{"formula": "BiTiNbO₆", "sg": "P3̄1c", "xc": "r2SCAN meta-GGA", "Bader volume averaged over Bi sites [Å^3]": 17.7, "Bader volume averaged over Ti sites [Å^3]": 6.8, "Bader volume averaged over Nb sites [Å^3]": 8.9, "Bader volume averaged over O sites [Å^3]": 13.8}